First-principles data

With DFT-r2SCAN, we obtain for SrAl$_3$CmO$_7$ (space group Cmm2, no. 35) an electron density of states mass of 0.46 m_e, an effective density of conduction states at 300 K of 7.8e+18 per cm³, a distance to the next conduction band of its spin of 0.30 eV, a hole mass of 33 m_e, a hole density of states mass of 22 m_e and an effective density of valence states at 300 K of 2.5e+21 per cm³.
Calculations on ZnIn$_2$SeS$_3$ (space group Cm, no. 8) with DFT-PBEsol yield a bulk modulus of 42 GPa.
With r2SCAN+rVV10, we obtain for a-Ge$_{0.09}$As$_{0.24}$Sb$_{0.21}$Se$_{0.46}$ (remark: a learned potential made the glass; this method failed its lab check; its conductivities tend to be low) a Allen-Feldman thermal conductivity (100 K) of 0.132 W/(m K), a Allen-Feldman thermal conductivity (150 K) of 0.140 W/(m K), a Allen-Feldman thermal conductivity (200 K) of 0.143 W/(m K), a Allen-Feldman thermal conductivity (250 K) of 0.144 W/(m K), a Allen-Feldman thermal conductivity (400 K) of 0.146 W/(m K) and a Allen-Feldman thermal conductivity (500 K) of 0.147 W/(m K).
Calculations on Zr$_3$TeI$_7$ (space group P3m1, no. 156) with r2SCAN+rVV10 yield a nearest neighbours (Zr–Te) of 2.84 Å and a nearest neighbours (Zr–I) of 2.88 Å.
With HSE06 + spin-orbit coupling, we obtain for n-type carriers in AgScS$_2$ (space group P$\bar{3}$m1, no. 164) a Seebeck coefficient at 600 K (doping 1e+18 per cm³) of -635 μV/K, a Seebeck coefficient at 600 K (doping 1e+19 per cm³) of -438 μV/K, a Seebeck coefficient at 600 K (doping 1e+20 per cm³) of -247 μV/K and a Seebeck coefficient at 600 K (doping 1e+21 per cm³) of -99 μV/K.
Calculations on the (1 0 0) facet of C$_4$H$_3$KN$_2$O$_4$ (space group C2/c, no. 15) (outermost layer OH, subsurface O, from the bulk band edges) with DFT-HSE06 yield a surface electron affinity of 2.6 eV.
Calculations on V$_3$N$_2$ (space group R$\bar{3}$c, no. 167) with r2SCAN, harmonic yield a top of the phonon spectrum by r2SCAN of 656 cm⁻¹, a lowest phonon among the waves that double the cell (negative if imaginary) by r2SCAN of 149 cm⁻¹, a ratio of the lowest phonon gap's upper edge to its lower (1 if there is no gap) by r2SCAN of 1.41 and a harmonic heat capacity per volume at 298 K by r2SCAN of 3.133 MJ/(m³·K).
With r2SCAN+rVV10, we obtain for ilmenite-type TiSnO3 (space group R-3) a theoretical least direct gap of 1.61 eV.
With DFT-r2SCAN, we obtain for Ba$_3$Sn$_2$As$_4$ (space group P2$_1$/c, no. 14) a r2SCAN gap without the coupling of 1.01 eV.
With DFT-r2SCAN, we obtain for Ti$_2$Pt$_3$Cu$_2$ (space group C2/m, no. 12) an electrons per atom (filled shells, Ti 3d) of 2.8, a band centre from the Fermi level (filled shells, Ti 3d) of -2.92 eV, an electrons per atom (filled shells, Pt 5d) of 9.0, a band centre from the Fermi level (filled shells, Pt 5d) of -4.10 eV, an electrons per atom (filled shells, Cu 3d) of 9.7 and a band centre from the Fermi level (filled shells, Cu 3d) of -3.12 eV.
Calculations on La5Co2Au (space group I4/mcm) with DFT-r2SCAN yield a nearest neighbours (La–Co) of 2.96 Å and a nearest neighbours (La–Au) of 3.37 Å.
Calculations on Te vacancy in Cu3InTiTe4 (space group P21/m) (site 2e at 0.53 0.25 0.53) with r2SCAN+rVV10 with HSE06 band edges (remark: By its imaginary polar vibration the perfect crystal would distort at 0 K, and these numbers are for the undistorted form) yield a transition level above valence band (+1/0) of 0.82 eV and a transition level below conduction band (+1/0) of 0.13 eV.
Calculations on MoP$_2$ (space group Cmc2$_1$, no. 36) with HSE06 + spin-orbit coupling yield a undoped Seebeck coefficient with scattering by density of states (300 K) of -23 μV/K, a undoped Seebeck coefficient with scattering by density of states (600 K) of -69 μV/K and a undoped Seebeck coefficient with scattering by density of states (900 K) of -79 μV/K.
Calculations on K₂Li₄LaAcAs₄ (space group C2/m) ((001) in-plane biaxial strain of +1%, no out-of-plane cell relaxation) with DFT-PBEsol yield an energy relative to the unstrained cell of 1.143 meV/atom and a mean in-plane stress, positive in tension of 0.727 GPa.
With r2SCAN+rVV10, we obtain for BaInP (space group Pnma, no. 62) (remark: may be too low, without LO-TO splitting) a highest phonon frequency of 309 cm-1.
With DFT-r2SCAN, we obtain for BaAl$_3$Ge (space group I4mm, no. 107) an elastic constant (C11) of 77.5 GPa, an elastic constant (C12) of 35.2 GPa, an elastic constant (C13) of 47.4 GPa, an elastic constant (C33) of 77.1 GPa, an elastic constant (C44) of 49.1 GPa and an elastic constant (C66) of 39.6 GPa.